DFT results

Task: estimate the r2SCAN+rVV10 result for KLi2WO3F3 (Immm).
Answer: unit cell volume 492.4 Å³ and number of formula units Z 4

Q: What does mBEEF give for Pd2GeSi (P4mm)?
A: The unit-cell volume is 58.51 Å³ and the number of formula units Z is 1.

Task: estimate the r2SCAN result for Zn18GaZr20N40 (P1).
Answer: volume of the unit cell 982.0 Å³ and number of formula units Z 1

Q: What does PBE+U give for Sr4TlV3O12 (I4/mmm)?
A: The unit cell volume is 517.6 Å³ and the number of formula units Z is 2.

Task: estimate the PBEsol result for Y2Ru3Ni (R-3m).
Answer: cell volume V (hexagonal axes) 298.6 Å³, number of atoms in the cell 18 and volume per atom 16.59 Å³

Task: estimate the PBEsol result for BeZnSTe (R3m).
Answer: unit cell volume (hexagonal axes, Z = 3) 250.5 Å³

Q: What does r2SCAN give for HfZr3 (Pm-3m)?
A: The volume of the conventional unit cell (4 atoms) is 92.44 Å³ and the volume per atom is 23.11 Å³.

Task: estimate the vdW-DF-cx result for TiV2C2 (R-3m).
Answer: unit-cell volume (hexagonal axes) 156.8 Å³ and number of atoms in the cell 15

Task: estimate the r2SCAN+rVV10 result for FeSi-type PdGa.
Answer: unit cell volume (Z = 4) 116.5 Å³

Task: estimate the r2SCAN result for Sr3Ga4Sn4 (Immm).
Answer: unit cell volume (Z = 2) 614.0 Å³ and volume per atom 27.91 Å³

Q: What does PBEsol give for WPt2Cu (P4/mmm)?
A: The conventional cell volume is 56.70 Å³ and the number of formula units Z is 1.

Task: estimate the r2SCAN result for LiCaMgSiN3 (C2/m).
Answer: unit cell volume 323.7 Å³ and number of formula units Z 4

Task: estimate the revPBE result for rutile tin(IV) oxide.
Answer: cell volume V 76.25 Å³ and number of formula units Z 2

Q: What does PET-OMat-S (machine-learned potential) give for MoRh2 (Pnma)?
A: The unit cell volume is 173.5 Å³ and the number of formula units Z is 4.

Task: estimate the r2SCAN+U result for Sr2CuO2(CO3) (I4/m).
Answer: unit-cell volume (72 atoms) 915.1 Å³ and volume per atom 12.71 Å³

Q: What does r2SCAN give for Sc5Zr2N8 (Immm)?
A: The conventional cell volume (30 atoms) is 369.3 Å³ and the volume per atom is 12.31 Å³.

Q: What does LDA give for CuCd2GaSe4 (I-4)?
A: The cell volume V (16 atoms) is 385.5 Å³.

Q: What does r2SCAN give for Rh (P-62m)?
A: The cell volume (46 atoms) is 646.3 Å³ and the volume per atom is 14.05 Å³.

Task: estimate the PBE result for Co9P (P4/m).
Answer: unit cell volume 107.8 Å³ and number of atoms in the cell 10

Task: estimate the MACE-MPA-0 (machine-learned potential) result for trirutile zinc tantalate.
Answer: cell volume (18 atoms) 214.0 Å³

Task: estimate the HSE06 result for Nd3FeO6 (Cmc21).
Answer: unit cell volume 598.0 Å³, number of formula units Z 4 and volume per atom 14.95 Å³

Task: estimate the PET-OMat-S (machine-learned potential) result for Mn2FeGe3 (Cmmm).
Answer: volume of the unit cell (12 atoms) 178.4 Å³ and volume per atom 14.87 Å³

Q: What does HSEsol give for Nb5Ag (Cmmm)?
A: The unit cell volume is 207.5 Å³, the number of atoms in the cell is 12 and the volume per atom is 17.29 Å³.

Task: estimate the r2SCAN+rVV10 result for beta-zirconium chloronitride.
Answer: cell volume (hexagonal axes, 18 atoms) 311.4 Å³ and volume per atom 17.30 Å³

Q: What does r2SCAN+rVV10 give for TlGeSbO6 (P312)?
A: The conventional cell volume (9 atoms) is 106.2 Å³.

Q: What does PBEsol give for SrAu2AgAl2 (P-3m1)?
A: The cell volume V (6 atoms) is 124.0 Å³.

Q: What does r2SCAN give for Nb5ZnGa3 (P63/mcm)?
A: The conventional cell volume is 295.7 Å³, the number of formula units Z is 2 and the volume per atom is 16.43 Å³.

Task: estimate the PBEsol result for NaNdO2 (R-3m).
Answer: unit cell volume (hexagonal axes) 176.7 Å³, number of atoms in the cell 12 and volume per atom 14.73 Å³

Q: What does r2SCAN give for Zr6NiP2 (P-62m)?
A: The unit cell volume is 168.1 Å³ and the number of atoms in the cell is 9.

Q: What does PBE give for NbRu3Al2 (P-3m1)?
A: The cell volume (Z = 1) is 86.28 Å³.

Q: What does r2SCAN+rVV10 give for Tl3CrSn2Te6 (C2/m)?
A: The conventional cell volume (24 atoms) is 743.8 Å³.

Task: estimate the HSE06 result for Sc3Ni3LiZn2Al3 (Imm2).
Answer: unit cell volume (24 atoms) 353.0 Å³